Simulation summary

PBEsol+DMFT gives CoMo4NbTa2W (Cm, No. 8) an electronic specific heat coefficient of 29.277 mJ/(mol K²).
r2SCAN meta-GGA gives Cu3MnS4 (I-42m) an energy above the convex hull of 15 meV/atom, an E_coh of 3.83 eV atom⁻¹, a D(E_F) of 0.46 per eV per atom, a bare Sommerfeld coefficient of 8.64 mJ/(mol K²) and a crystal density of 4.35 g/cm^3.
PBEsol+DMFT gives the zirconium ruthenium nickel germanide Zr2Ru3NiGe3 (Amm2, No. 38) an electronic specific heat coefficient of 14.022 mJ/(mol K²).
r²SCAN+rVV10 gives the barium phosphide Ba5P9 (Fdd2, No. 43) an energy above the convex hull of 0.0 meV/atom, an E_coh of 4.13 eV atom⁻¹, a D(E_F) of 0.20 per eV per atom, a bare Sommerfeld coefficient of 6.6 mJ/(mol K²) and a crystal density of 4.20 g/cm^3.
r2SCAN meta-GGA gives Zr2CoSi (Amm2) an energy above the convex hull of 72 meV/atom, an E_coh of 5.82 eV atom⁻¹, a D(E_F) of 0.68 per eV per atom, a bare Sommerfeld coefficient of 6.36 mJ/(mol K²) and a crystal density of 6.39 g/cm^3.
r²SCAN+rVV10 predicts that As4Ba3Si2 (C2/c, No. 15) has a C_V at 50 K of 89.1 J/(mol K), a C_V at 100 K of 152.1 J/(mol K), a C_V at 200 K of 196.2 J/(mol K), a C_V at 298 K of 209.7 J/(mol K), a C_V at 600 K of 220.5 J/(mol K) and a C_V at 1000 K of 223.2 J/(mol K).
r2SCAN meta-GGA gives Ag2O4Se (I-42m, No. 121) a vibrational entropy S_vib at T = 50 K of 43.4 J/(mol K), a vibrational entropy S_vib at T = 100 K of 93.1 J/(mol K), a vibrational entropy S_vib at T = 200 K of 165.2 J/(mol K), a vibrational entropy S_vib at T = 298 K of 217.0 J/(mol K), a vibrational entropy S_vib at T = 600 K of 323.4 J/(mol K) and a vibrational entropy S_vib at T = 1000 K of 408.8 J/(mol K). As measured, Ag2O4Se (Fddd) has a standard entropy of 248.5 J/(mol K) (298 K).
r²SCAN, harmonic, at constant volume predicts that the scandium hafnium nitride Sc5Hf3N8 (R-3m, No. 166) (element: N) has a C_V(298 K) from r2SCAN harmonic phonons of 304 J/(mol K).